| Crystal | Symmetry | Case | Method | Remark | Result |
|---|---|---|---|---|---|
| Ba3Hf2S7 | I4/mmm | electron carriers | HSE06 + SOC | - | Seebeck coefficient at 600 K (doping 1e+18 per cm³) -499 μV/K; Seebeck coefficient at 600 K (doping 1e+19 per cm³) -303 μV/K; Seebeck coefficient at 600 K (doping 1e+20 per cm³) -126 μV/K |
| Ga2TiO5 | C2/c | holes | HSE06 + SOC | - | Seebeck coefficient at 600 K (doping 1e+18 per cm³) 788 μV/K; Seebeck coefficient at 600 K (doping 1e+19 per cm³) 590 μV/K; Seebeck coefficient at 600 K (doping 1e+20 per cm³) 392 μV/K; Seebeck coefficient at 600 K (doping 1e+21 per cm³) 203 μV/K |
| Ba5TeSe4 | Immm | electron carriers | HSE06 + SOC | - | Seebeck coefficient at 600 K (doping 1e+18 per cm³) -581 μV/K; Seebeck coefficient at 600 K (doping 1e+19 per cm³) -384 μV/K; Seebeck coefficient at 600 K (doping 1e+20 per cm³) -196 μV/K; Seebeck coefficient at 600 K (doping 1e+21 per cm³) -63 μV/K |
| MgHgS2 | P-4m2 | electron carriers | r²SCAN + SOC | - | Seebeck coefficient at 600 K (doping 1e+18 per cm³) -373 μV/K; Seebeck coefficient at 600 K (doping 1e+19 per cm³) -187 μV/K; Seebeck coefficient at 600 K (doping 1e+20 per cm³) -61 μV/K |
| CdZnTe2 | P-4m2 | p-type transport | r²SCAN + SOC | - | Seebeck coefficient at 600 K (doping 1e+18 per cm³) 550 μV/K; Seebeck coefficient at 600 K (doping 1e+19 per cm³) 356 μV/K; Seebeck coefficient at 600 K (doping 1e+20 per cm³) 181 μV/K; Seebeck coefficient at 600 K (doping 1e+21 per cm³) 61 μV/K |
| TaPtTe5 | Cmcm | p-type transport | r²SCAN + SOC | The undoped crystal's own electrons and holes change the coefficient by 10 μV/K or more up to 10²¹ per cm³ at 300 K, up to 10²¹ at 600 K and up to 10²¹ at 900 K, and the second set's often at heavier doping and lower temperature too. Those values, of which some even have their sign reversed, hang on the overlap, and on giving electrons and holes the same relaxation time. r2SCAN can close a real gap | Seebeck coefficient at 600 K (doping 1e+18 per cm³) 7 μV/K; Seebeck coefficient at 600 K (doping 1e+19 per cm³) 7 μV/K; Seebeck coefficient at 600 K (doping 1e+20 per cm³) 7 μV/K; Seebeck coefficient at 600 K (doping 1e+21 per cm³) -1 μV/K |
| potassium beryllium phosphate | Pna21 | electron carriers | HSE06 + SOC | - | Seebeck coefficient at 600 K (doping 1e+18 per cm³) -506 μV/K; Seebeck coefficient at 600 K (doping 1e+19 per cm³) -310 μV/K; Seebeck coefficient at 600 K (doping 1e+20 per cm³) -132 μV/K |
| dolomite-type barium titanium borate | - | p-type transport | r²SCAN + SOC | - | Seebeck coefficient at 600 K (doping 1e+18 per cm³) 725 μV/K; Seebeck coefficient at 600 K (doping 1e+19 per cm³) 527 μV/K; Seebeck coefficient at 600 K (doping 1e+20 per cm³) 330 μV/K; Seebeck coefficient at 600 K (doping 1e+21 per cm³) 143 μV/K |
| SrMgBiF | P4/nmm | electron carriers | HSE06 + SOC | - | Seebeck coefficient at 600 K (doping 1e+18 per cm³) -458 μV/K; Seebeck coefficient at 600 K (doping 1e+19 per cm³) -267 μV/K; Seebeck coefficient at 600 K (doping 1e+20 per cm³) -133 μV/K; Seebeck coefficient at 600 K (doping 1e+21 per cm³) -64 μV/K |
| Cu2Ga2Te3Se | C2 | p-type transport | HSE06 + SOC | - | Seebeck coefficient at 600 K (doping 1e+18 per cm³) 546 μV/K; Seebeck coefficient at 600 K (doping 1e+19 per cm³) 350 μV/K; Seebeck coefficient at 600 K (doping 1e+20 per cm³) 172 μV/K; Seebeck coefficient at 600 K (doping 1e+21 per cm³) 66 μV/K |
| SnNb3S6 | P63/mcm | electron carriers | r²SCAN + SOC | The undoped crystal's own electrons and holes change the coefficient by 10 μV/K or more up to 10²¹ per cm³ at 300 K, up to 10²¹ at 600 K and up to 10²¹ at 900 K, and the second set's often at heavier doping and lower temperature too. Those values, of which some even have their sign reversed, hang on the overlap, and on giving electrons and holes the same relaxation time. r2SCAN can close a real gap. HSE06 gives these bands no gap | Seebeck coefficient at 600 K (doping 1e+18 per cm³) 28 μV/K; Seebeck coefficient at 600 K (doping 1e+19 per cm³) 28 μV/K; Seebeck coefficient at 600 K (doping 1e+20 per cm³) 28 μV/K; Seebeck coefficient at 600 K (doping 1e+21 per cm³) 34 μV/K |
| AgMgVO4 | Pnma | holes | HSE06 + SOC | - | Seebeck coefficient at 600 K (doping 1e+18 per cm³) 821 μV/K; Seebeck coefficient at 600 K (doping 1e+19 per cm³) 623 μV/K; Seebeck coefficient at 600 K (doping 1e+20 per cm³) 424 μV/K; Seebeck coefficient at 600 K (doping 1e+21 per cm³) 227 μV/K |
| wadsleyite (magnesium orthosilicate) | Imma | electron carriers | r²SCAN + SOC | - | Seebeck coefficient at 600 K (doping 1e+18 per cm³) -468 μV/K; Seebeck coefficient at 600 K (doping 1e+19 per cm³) -273 μV/K; Seebeck coefficient at 600 K (doping 1e+20 per cm³) -106 μV/K |
| WMo2Se6 | P3m1 | p-type transport | HSE06 + SOC | - | Seebeck coefficient at 600 K (doping 1e+18 per cm³) 507 μV/K; Seebeck coefficient at 600 K (doping 1e+19 per cm³) 311 μV/K; Seebeck coefficient at 600 K (doping 1e+20 per cm³) 144 μV/K; Seebeck coefficient at 600 K (doping 1e+21 per cm³) 67 μV/K |
| C3H9Li2NO7S | P-1 | p-type transport | HSE06 + SOC | The holes are so heavy that they may hop rather than move in bands, which the calculation assumes | Seebeck coefficient at 600 K (doping 1e+18 per cm³) 839 μV/K; Seebeck coefficient at 600 K (doping 1e+19 per cm³) 640 μV/K; Seebeck coefficient at 600 K (doping 1e+20 per cm³) 442 μV/K; Seebeck coefficient at 600 K (doping 1e+21 per cm³) 246 μV/K |
| CsSrCl3 | P4/mbm | electrons | r²SCAN + SOC | - | Seebeck coefficient at 600 K (doping 1e+18 per cm³) -472 μV/K; Seebeck coefficient at 600 K (doping 1e+19 per cm³) -278 μV/K; Seebeck coefficient at 600 K (doping 1e+20 per cm³) -111 μV/K |
| double perovskite NaLaMgWO6 | C2/m | p-type transport | HSE06 + SOC | - | Seebeck coefficient at 600 K (doping 1e+18 per cm³) 805 μV/K; Seebeck coefficient at 600 K (doping 1e+19 per cm³) 607 μV/K; Seebeck coefficient at 600 K (doping 1e+20 per cm³) 408 μV/K; Seebeck coefficient at 600 K (doping 1e+21 per cm³) 213 μV/K |
| Li5NBr2 | Immm | holes | r²SCAN + SOC | The holes are so heavy that they may hop rather than move in bands, which the calculation assumes | Seebeck coefficient at 600 K (doping 1e+18 per cm³) 857 μV/K; Seebeck coefficient at 600 K (doping 1e+19 per cm³) 659 μV/K; Seebeck coefficient at 600 K (doping 1e+20 per cm³) 460 μV/K; Seebeck coefficient at 600 K (doping 1e+21 per cm³) 262 μV/K |
| magnesium chromate | C2/m | electron carriers | HSE06 + SOC | The electrons are so heavy that they may hop rather than move in bands, which the calculation assumes | Seebeck coefficient at 600 K (doping 1e+18 per cm³) -791 μV/K; Seebeck coefficient at 600 K (doping 1e+19 per cm³) -593 μV/K; Seebeck coefficient at 600 K (doping 1e+20 per cm³) -394 μV/K; Seebeck coefficient at 600 K (doping 1e+21 per cm³) -197 μV/K |
| Mg2HgCdSe4 | I-42m | p-type transport | HSE06 + SOC | - | Seebeck coefficient at 600 K (doping 1e+18 per cm³) 637 μV/K; Seebeck coefficient at 600 K (doping 1e+19 per cm³) 441 μV/K; Seebeck coefficient at 600 K (doping 1e+20 per cm³) 254 μV/K; Seebeck coefficient at 600 K (doping 1e+21 per cm³) 108 μV/K |
| magnesium cobalt hydride | P4/nmm | electron carriers | r²SCAN + SOC | The undoped crystal's own electrons and holes change the coefficient by 10 μV/K or more up to 10¹⁹ per cm³ at 600 K and up to 10²⁰ at 900 K, and the second set's often at heavier doping and lower temperature too. Those values hang on the gap, and on giving electrons and holes the same relaxation time. r2SCAN usually makes a gap too narrow. HSE06 gives these bands a gap of 1.32 eV | Seebeck coefficient at 600 K (doping 1e+18 per cm³) -261 μV/K; Seebeck coefficient at 600 K (doping 1e+19 per cm³) -361 μV/K; Seebeck coefficient at 600 K (doping 1e+20 per cm³) -214 μV/K; Seebeck coefficient at 600 K (doping 1e+21 per cm³) -69 μV/K |
| BaY6Si3B6O24F2 | P3m1 | holes | r²SCAN + SOC | The holes are so heavy that they may hop rather than move in bands, which the calculation assumes | Seebeck coefficient at 600 K (doping 1e+18 per cm³) 855 μV/K; Seebeck coefficient at 600 K (doping 1e+19 per cm³) 657 μV/K; Seebeck coefficient at 600 K (doping 1e+20 per cm³) 458 μV/K; Seebeck coefficient at 600 K (doping 1e+21 per cm³) 258 μV/K |
| LaMg2TaN4 | Pmn21 | p-type transport | HSE06 + SOC | - | Seebeck coefficient at 600 K (doping 1e+18 per cm³) 726 μV/K; Seebeck coefficient at 600 K (doping 1e+19 per cm³) 528 μV/K; Seebeck coefficient at 600 K (doping 1e+20 per cm³) 331 μV/K; Seebeck coefficient at 600 K (doping 1e+21 per cm³) 152 μV/K |
| Ga8As7N | F-43m | electrons | HSE06 + SOC | - | Seebeck coefficient at 600 K (doping 1e+18 per cm³) -11 μV/K; Seebeck coefficient at 600 K (doping 1e+19 per cm³) -24 μV/K; Seebeck coefficient at 600 K (doping 1e+20 per cm³) -74 μV/K |
| GaAl2(PO4)3 | C2 | electron carriers | HSE06 + SOC | - | Seebeck coefficient at 600 K (doping 1e+18 per cm³) -513 μV/K; Seebeck coefficient at 600 K (doping 1e+19 per cm³) -317 μV/K; Seebeck coefficient at 600 K (doping 1e+20 per cm³) -138 μV/K |
| NaCl-type calcium telluride | - | electron carriers | r²SCAN + SOC | - | Seebeck coefficient at 600 K (doping 1e+18 per cm³) -577 μV/K; Seebeck coefficient at 600 K (doping 1e+19 per cm³) -380 μV/K; Seebeck coefficient at 600 K (doping 1e+20 per cm³) -192 μV/K; Seebeck coefficient at 600 K (doping 1e+21 per cm³) -59 μV/K |
| Cu4SnP10 | R3m | electrons | r²SCAN + SOC | The undoped crystal's own electrons and holes change the coefficient by 10 μV/K or more up to 10¹⁹ per cm³ at 900 K, and the second set's often at heavier doping and lower temperature too. Those values hang on the gap, and on giving electrons and holes the same relaxation time. r2SCAN usually makes a gap too narrow. HSE06 gives these bands a gap of 1.04 eV | Seebeck coefficient at 600 K (doping 1e+18 per cm³) -482 μV/K; Seebeck coefficient at 600 K (doping 1e+19 per cm³) -304 μV/K; Seebeck coefficient at 600 K (doping 1e+20 per cm³) -164 μV/K; Seebeck coefficient at 600 K (doping 1e+21 per cm³) -68 μV/K |
| Hg2SnSiP4 | I-4 | electron carriers | HSE06 + SOC | - | Seebeck coefficient at 600 K (doping 1e+18 per cm³) -283 μV/K; Seebeck coefficient at 600 K (doping 1e+19 per cm³) -123 μV/K; Seebeck coefficient at 600 K (doping 1e+20 per cm³) -89 μV/K |
| Co2Si-type distrontium germanide | - | p-type transport | HSE06 + SOC | - | Seebeck coefficient at 600 K (doping 1e+18 per cm³) 613 μV/K; Seebeck coefficient at 600 K (doping 1e+19 per cm³) 416 μV/K; Seebeck coefficient at 600 K (doping 1e+20 per cm³) 228 μV/K; Seebeck coefficient at 600 K (doping 1e+21 per cm³) 87 μV/K |
| Rb3ZnH5 | I4/mcm | electrons | HSE06 + SOC | - | Seebeck coefficient at 600 K (doping 1e+18 per cm³) -648 μV/K; Seebeck coefficient at 600 K (doping 1e+19 per cm³) -451 μV/K; Seebeck coefficient at 600 K (doping 1e+20 per cm³) -258 μV/K; Seebeck coefficient at 600 K (doping 1e+21 per cm³) -97 μV/K |
| Ba2OTe | P4/nmm | electron carriers | HSE06 + SOC | - | Seebeck coefficient at 600 K (doping 1e+18 per cm³) -475 μV/K; Seebeck coefficient at 600 K (doping 1e+19 per cm³) -280 μV/K; Seebeck coefficient at 600 K (doping 1e+20 per cm³) -111 μV/K |
| GeAsTe3 | P-31m | p-type transport | HSE06 + SOC | - | Seebeck coefficient at 600 K (doping 1e+18 per cm³) 520 μV/K; Seebeck coefficient at 600 K (doping 1e+19 per cm³) 413 μV/K; Seebeck coefficient at 600 K (doping 1e+20 per cm³) 218 μV/K; Seebeck coefficient at 600 K (doping 1e+21 per cm³) 61 μV/K |